First-principles data

Compound; Symmetry; Functional; Result
Cs2Pt(CN)4Br2; C2/c; DFT-HSE06; "calculated E_g (direct) 3.64 eV; calculated band gap in the presence of spin-orbit coupling 3.41 eV; calculated lowest direct bandgap including spin-orbit interaction 3.55 eV"
monoclinic FeAlCrO4; C2/c; DFT-HSE06; calculated E_g (direct) 2.93 eV
monoclinic C13H13NOS; Pc; r²SCAN+rVV10; calculated E_g (direct) 3.46 eV
CaAt2; P-3m1; DFT-HSE06; "calculated E_g (direct) 3.82 eV; calculated band gap in the presence of spin-orbit coupling 2.84 eV; calculated lowest direct bandgap including spin-orbit interaction 2.84 eV"